Calculated properties

Calculations on Cu2Ca3O4Cl2 [I4/mmm, #139] with r2SCAN+rVV10 yield a total spin moment per formula unit of 0.00 μB.
Calculations on ScNiRu intermetallic [Imma, #74] with r2SCAN meta-GGA yield a magnetic moment of 0.00 μB per formula unit.
Calculations on manganese zinc sulfide (MnZnS2) [P3m1, #156] with r2SCAN meta-GGA (remark: not the ground state) yield a total magnetic moment per formula unit of 5.0 μB.
Calculations on thallium titanium oxide (Tl2TiO5) [Pnma, #62] with HSE06 hybrid DFT yield a magnetic moment per formula unit of 0.00 μB.
With r2SCAN+rVV10, we obtain for KAuS [Cmcm] a magnetic moment of 0.00 μB/formula unit.
Calculations on magnesium tungsten selenide (Mg2WSe5) [P2, #3] with r2SCAN+rVV10 yield a total magnetic moment per formula unit of 0.00 μB.
Calculations on Ta12As9S8 [R3m, #160] with r2SCAN meta-GGA yield a total magnetic moment of 0.00 μB/formula unit.
With r2SCAN meta-GGA, we obtain for B2O3 [Ccc2] a magnetic moment of 0.00 μB per formula unit.
Calculations on SnLaSbO6 [P312, #149] with r2SCAN meta-GGA yield a total spin moment of 0.00 μB/formula unit.
Calculations on Pt4NiAlCo4 intermetallic [Cmmm, #65] with r2SCAN meta-GGA (remark: another spin order may be lower) yield a net moment per formula unit of 9.55 μB.
Calculations on strontium zinc silicide (Sr2Zn3Si) [Fmmm, #69] with r2SCAN+rVV10 yield a total magnetization per formula unit of 0.00 μB.
With DFT (PBE), we obtain for Fe2MnPd2Ni3 intermetallic [Pmm2, #25] (remark: not the ground state) a magnetic moment per formula unit of 12.38 μB.
With r2SCAN meta-GGA, we obtain for lithium palladium fluoride (LiPdF5) [C2/c, #15] a total magnetic moment of 0.00 μB per formula unit.
Calculations on holmium osmium telluride (Ho5Os2Te2) [Cmce, #64] with r2SCAN meta-GGA (remark: 4f moments left out) yield a magnetic moment of 0.00 μB per formula unit.
With r2SCAN meta-GGA, we obtain for Sc6AsS3 [P21/m] a magnetic moment per formula unit of 0.00 μB.
Calculations on titanium selenide (Ti3Se4) [C2/m, #12] with r2SCAN meta-GGA yield a total magnetic moment of 0.00 μB/formula unit.